{"formula": "CsCOF3", "sg": "P21/c", "case": "electrons", "xc": "HSE06 + SOC", "thermoelectric power at 600 K and a carrier density of 1e+18 cm⁻³ [μV K⁻¹]": -504, "thermoelectric power at 600 K and a carrier density of 1e+19 cm⁻³ [μV K⁻¹]": -308, "thermoelectric power at 600 K and a carrier density of 1e+20 cm⁻³ [μV K⁻¹]": -132}
{"formula": "Ba4Rh3Cu", "sg": "Pmm2, no. 25", "xc": "r²SCAN", "net magnetization [μB per atom]": 0.06}
{"formula": "BaAgBiSe3", "sg": "P21/m, no. 11", "xc": "r2SCAN+rVV10", "stiffness coefficient c44 [GPa]": 20.5, "stiffness coefficient c55 [GPa]": 16.4, "stiffness coefficient c66 [GPa]": 38.9, "stiffness coefficient c15 [GPa]": -6.5, "stiffness coefficient c25 [GPa]": -1.0, "stiffness coefficient c35 [GPa]": -0.7}
{"formula": "PdCu5Au6", "sg": "Immm, no. 71", "xc": "r²SCAN", "bare conduction-electron plasma energy Ep [eV]": 7.40, "minimum unscreened plasma energy over polarizations [eV]": 7.16, "localised surface plasmon Q factor (−ε1/ε2) for 633 nm light": 0.88, "solar absorptance of an opaque sample [%]": 26, "VLT (10 nm film) [%]": 37, "hyperbolic spectral bandwidth Δ(ħω) [eV]": 0.00}
{"formula": "MgTiNi2Sn2", "sg": "R3m, no. 160", "xc": "r²SCAN", "Sn 5p orbital occupancy per atom": 3.4, "Sn 5p-band center vs. EF (occupied states) [eV]": -2.64}
{"formula": "amorphous silicon-nitrogen-oxygen (36.4 at.% Si, 18.2 at.% N and 45.5 at.% O)", "case": "hydrogen on the oxygen site (HO), mean over sites", "xc": "HSE", "remark": "this method missed its lab check in oxides; a learned potential made the glass; HSE06 spreads holes too much in silica", "vertical transition level (0 → +1) relative to the valence band maximum [eV]": 0.57, "vertical transition level (0 → +1), depth below the conduction band minimum [eV]": 4.88, "vertical transition level (0 → -1) relative to the valence band maximum [eV]": 5.10, "vertical transition level (0 → -1), depth below the conduction band minimum [eV]": 0.35}
{"formula": "BaEuF4", "sg": "P21/m", "xc": "r2SCAN, at 300 K with vibrations", "r2SCAN volume at room temperature including vibrational effects [Å³/atom]": 16.66}
{"formula": "FeAl2O4", "sg": "Imma", "xc": "r2SCAN+U shifted to the HSE06 gap", "photon energy at which the direct absorption coefficient reaches 1 μm⁻¹ [eV]": 4.44, "calculated energy difference ΔE (absorption onset minus band gap) [eV]": 1.28, "photon energy at which the direct absorption coefficient reaches 10 μm⁻¹ [eV]": 6.08, "589 nm absorption coefficient due to k-conserving transitions [per μm]": 0.00, "ideal solar cell efficiency η (thickness L = 0.5 μm, direct absorption) [%]": 0.1}
{"formula": "Pd4Mg3Al", "sg": "P4/mmm, no. 123", "case": "P4/mmm order with 50% unlike pairs", "xc": "SevenNet-0 (machine-learned potential)", "cell volume per atom [Å³/atom]": 15.7}
{"formula": "ScCdAlO4", "sg": "R3m, no. 160", "xc": "r2SCAN+rVV10", "remark": "doubtful: it includes the strain energy of another functional's geometry", "E_form [eV atom⁻¹]": -2.89}
{"formula": "BiSn2Te3", "sg": "Immm", "xc": "r2SCAN+rVV10", "first-neighbor distance r(Sn–Te) [angstrom]": 3.17, "first-neighbor distance r(Bi–Te) [angstrom]": 3.18}
{"formula": "orthorhombic LaOS(111)/low-BaSi2O5(100) stack", "xc": "r2SCAN+rVV10 with HSE06 band edges", "valence band lineup (LaOS measured from BaSi2O5) [eV]": 3.59, "conduction band lineup (LaOS measured from BaSi2O5) [eV]": -0.57}